R-Nb2O5 (C2/m), -1% uniaxial strain along [001] / DFT-PBEsol / lowest zone-centre optic mode frequency (negative when imaginary) 114.2 cm^-1 / direction-averaged optical dielectric constant 5.399 / orientationally averaged refractive index in the long-wavelength limit 2.324 [experiment: unstrained Nb2O5 (B, C2/c): refractive index = 2.64 (at 632.8 nm)]
Mo₂RhAg (No. 47) / PET-OMat-S (machine-learned potential) / lowest zone-centre optic mode frequency (negative when imaginary) 100.8 cm^-1
selenium dioxide (No. 26) / HSE06+D3 / lowest zone-centre optic mode frequency (negative when imaginary) 34.74 cm^-1
HfZrZnIn (No. 99), lattice fixed to that of HfTiZnIn / DFT-r2SCAN / lowest zone-centre optic mode frequency (negative when imaginary) 102.4 cm^-1
Ag₄CuNCl₂ (No. 71) / AM05 / lowest zone-centre optic mode frequency (negative when imaginary) -33.04 cm^-1
ScSbO₄ (No. 65), +1.6% uniaxial deformation along [010] / DFT-r2SCAN / lowest zone-centre optic mode frequency (negative when imaginary) 127.9 cm^-1 / mean κ_lat (T = 300 K) 32.61 W m-1 K-1 / mean phonon thermal conductivity κph at room temperature, excluding phonon-isotope scattering 32.79 W m-1 K-1
PtCu3 (Pm-3m), -1.2% biaxial strain in the (001) plane / DFT-r2SCAN / lowest zone-centre optic mode frequency (negative when imaginary) 136.7 cm^-1
ScIr₂AuB₂ (No. 65) / DFT-HSE06 / lowest zone-centre optic mode frequency (negative when imaginary) -54.04 cm^-1
AgInTe2 (I-42d), -2.4% biaxial strain in the (100) plane, other dimensions held / DFT-PBEsol / lowest zone-centre optic mode frequency (negative when imaginary) 20.13 cm^-1
ordered Sc₀.₅Ga₀.₅N (No. 10), biaxially strained by -1.2% in the (100) plane / PET-OMAD-S (machine-learned potential) / lowest zone-centre optic mode frequency (negative when imaginary) 110.5 cm^-1
InGa4N5 (R3m) / DFT-r2SCAN / lowest zone-centre optic mode frequency (negative when imaginary) 67.92 cm^-1
ZrWV₄ (No. 216) / DFT-PBEsol / lowest zone-centre optic mode frequency (negative when imaginary) 148.5 cm^-1
Ga2O3 (Ia-3), at 6 GPa / DFT-PBEsol / lowest zone-centre optic mode frequency (negative when imaginary) 143.1 cm^-1 / direction-averaged optical dielectric constant 4.239 / orientationally averaged refractive index in the long-wavelength limit 2.059 / birefringence (ne − no) 0.000 [experiment: Ga2O3 (C2/m) at ambient pressure: refractive index = 1.93; Ga2O3 (β, C2/m) at ambient pressure: electronic permittivity = 3.57]
Ag2PdAu9 (C2/m) / MACE-MPA-0 (machine-learned potential) / lowest zone-centre optic mode frequency (negative when imaginary) 48.37 cm^-1
Au₃Cu (No. 123) / DFT-PBEsol / lowest zone-centre optic mode frequency (negative when imaginary) 60.40 cm^-1
CaTiIr₂Ge (No. 119) / HISS / lowest zone-centre optic mode frequency (negative when imaginary) 118.1 cm^-1
Rb₂LiIrBr₆ (No. 164), biaxially strained by +2.4% in the (11-20) plane / DFT-PBEsol / lowest zone-centre optic mode frequency (negative when imaginary) 18.17 cm^-1 / direction-averaged optical dielectric constant 3.468 / orientationally averaged refractive index in the long-wavelength limit 1.862
Ta₂SiC (No. 194) / DFT-r2SCAN / lowest zone-centre optic mode frequency (negative when imaginary) 86.39 cm^-1
Y2SiS (P4/mmm) / DFT (LDA) / lowest zone-centre optic mode frequency (negative when imaginary) 112.6 cm^-1
ZrN₂O₆F₂ (No. 164) / r2SCAN+D3(BJ) / lowest zone-centre optic mode frequency (negative when imaginary) -95.80 cm^-1
TaMo₄ (No. 87), biaxially strained by +3.6% in the (001) plane / EAM (force field) / lowest zone-centre optic mode frequency (negative when imaginary) 127.0 cm^-1
ordered Mg₀.₇₅Hg₀.₂₅Se (No. 25) / DFT-r2SCAN / lowest zone-centre optic mode frequency (negative when imaginary) 30.52 cm^-1
Cr₅Co₃ (No. 65) / MACE-MPA-0 (machine-learned potential) / lowest zone-centre optic mode frequency (negative when imaginary) 99.29 cm^-1
GdSnN (No. 129), 2 GPa / MACE-MPA-0 (machine-learned potential) / lowest zone-centre optic mode frequency (negative when imaginary) 16.48 cm^-1
TiGaSi (Cmcm), at 3 GPa / DFT-r2SCAN / lowest zone-centre optic mode frequency (negative when imaginary) 113.7 cm^-1
ordered AlP₀.₄Sb₀.₆ (No. 160) / DFT-PBEsol / lowest zone-centre optic mode frequency (negative when imaginary) 39.87 cm^-1 / mean κ_lat (T = 300 K) 20.29 W m-1 K-1 / lattice contribution to the thermal conductivity normal to the c axis at room temperature 23.31 W m-1 K-1 / mean phonon thermal conductivity κph at room temperature, excluding phonon-isotope scattering 20.55 W m-1 K-1
SnGe5 (P3m1), at 4.5 GPa / DFT (LDA) / lowest zone-centre optic mode frequency (negative when imaginary) 45.17 cm^-1
Hg₃Zn₂S₄Te (No. 160), lattice fixed to that of Cd₃Zn₂S₄Te / DFT-PBEsol / lowest zone-centre optic mode frequency (negative when imaginary) 19.60 cm^-1
SrCa₂S₃ (No. 164) / DFT-PBEsol / lowest zone-centre optic mode frequency (negative when imaginary) 105.7 cm^-1 / direction-averaged optical dielectric constant 5.108 / mean κ_lat (T = 300 K) 8.936 W m-1 K-1 / lattice contribution to the thermal conductivity normal to the c axis at room temperature 9.817 W m-1 K-1 / lattice thermal conductivity parallel to c (300 K) 7.174 W m-1 K-1 / mean phonon thermal conductivity κph at room temperature, excluding phonon-isotope scattering 9.192 W m-1 K-1
Zn₂F₃I (No. 8) / HSE06+D3 / lowest zone-centre optic mode frequency (negative when imaginary) 28.24 cm^-1
Ca2NH (P-3m1) / DFT-HSE06 / lowest zone-centre optic mode frequency (negative when imaginary) 144.3 cm^-1
Hg₄SSeTe₂ (No. 156) / Stillinger-Weber (force field) / lowest zone-centre optic mode frequency (negative when imaginary) 28.39 cm^-1